DFT results

Calculations on CaLaFeTaO6 (Pc, No. 7) with r²SCAN+U yield a phonon free energy Fph(50 K) of 58 meV atom⁻¹, a phonon free energy Fph(100 K) of 56 meV atom⁻¹, a phonon free energy Fph(200 K) of 45 meV atom⁻¹, a phonon free energy Fph(298 K) of 26 meV atom⁻¹, a phonon free energy Fph(600 K) of -69 meV atom⁻¹ and a phonon free energy Fph(1000 K) of -253 meV atom⁻¹.
With r²SCAN, we obtain for Zr3Ti3Sn2Si (P-62m) an average volume per atom of 20 Å^3/atom.
Calculations on SrRh3Si7 (R-3c, No. 167) with r²SCAN yield a Sr 4d contribution to N(EF) in states per eV per Sr atom of 0.25, a Rh 4d contribution to N(EF) in states per eV per Rh atom of 0.19 and a Si 3p contribution to N(EF) in states per eV per Si atom of 0.21.
With r²SCAN, we obtain for TiTa2Rh9 (P4/mmm, No. 123) a compression modulus of 274 GPa.